Simulation summary

tantalum diselenide (TaSe$_2$) (P-3m1)
functional: r2SCAN+D4
magnetic moment: 0.80 μB/formula unit

ScHfIrCo (F-43m)
functional: DFT-r2SCAN
magnetic moment: 1.03 μB per formula unit

KTcBr$_5$ (P-1)
functional: r2SCAN+rVV10
total magnetic moment: 0.00 μB/formula unit

Sr$_5$ZnTl$_4$ (P4/mmm)
functional: DFT-r2SCAN
magnetic moment: 0.00 μB per formula unit

Tm$_2$Ru$_2$Sn (Fdd2)
functional: DFT-r2SCAN
remark: 4f moments left out; the magnetic order is undecided
net magnetic moment: 0.51 μB per formula unit

La4Ga9Ge (Amm2)
functional: DFT-r2SCAN
magnetic moment per formula unit: 0.00 μB

NaSr3TaAs4 (R3m)
functional: DFT-PBE
net magnetic moment: 0.00 μB per formula unit

Mg$_5$Cr$_7$O$_{16}$ (C222$_1$)
functional: r2SCAN+U
remark: the magnetic order is undecided
net magnetic moment: 8.00 μB/formula unit

SiPoO$_4$ (I4$_1$/amd)
functional: DFT-r2SCAN
total magnetic moment: 0.00 μB per formula unit

W$_3$Co (Pm-3n)
functional: DFT (LDA)
magnetic moment per formula unit: 0.14 μB

Mg2HgMnTe4 (P3m1)
functional: DFT-r2SCAN
remark: not the ground state
magnetic moment: 5.00 μB per formula unit

LaIr$_2$BeSi (I4mm)
functional: DFT-r2SCAN
total spin moment: 0.00 μB/formula unit

wurtsalt ZnZrN$_2$
functional: r2SCAN+rVV10
net magnetic moment: 0.00 μB per formula unit

Ag$_7$NiAl$_8$Te$_{15}$I (P1)
functional: DFT-r2SCAN
total magnetic moment: 0.00 μB per formula unit

Mn$_3$Ga$_4$ (C2/m)
functional: DFT-r2SCAN
remark: the magnetic order is undecided
magnetic moment: 0.00 μB per formula unit

Ba$_2$CdTe$_3$ (Pnma)
functional: DFT-r2SCAN
magnetic moment per formula unit: 0.00 μB

Mn$_2$PtPd (Pmmm)
functional: OFR2
remark: not the ground state
net moment per formula unit: 8.85 μB

Zn3Ni36MnO40 (P-1)
functional: DFT-HSE06
remark: the magnetic order is undecided
net moment: 3.00 μB/formula unit

PtNi$_2$Cu (P-6m2)
functional: DFT-r2SCAN
remark: another spin order may be lower
total spin moment: 1.84 μB/formula unit

LaCr4N4 (I4/m)
functional: DFT-r2SCAN
total magnetic moment: 0.00 μB/formula unit

Eu$_3$Fe$_2$Rh$_6$B$_6$ (Fmmm)
functional: PBE+U
remark: another spin order may be lower
total spin moment: 20.81 μB/formula unit

UAu$_2$ (P6/mmm)
functional: DFT (LDA)
remark: not the ground state
magnetic moment: 2.02 μB per formula unit

Na3PuV2S6 (C2/m)
functional: DFT-r2SCAN
magnetic moment: 9.0 μB/formula unit

Rb$_2$CdSnO$_4$ (I-4)
functional: DFT-r2SCAN
magnetic moment: 0.00 μB per formula unit